DFT results

| formula | symmetry | theory | orientationally averaged effective hole mass (harmonic average) [m_e] |
|---|---|---|---|
| B3P2As | P3m1 | rSCAN | 0.251 |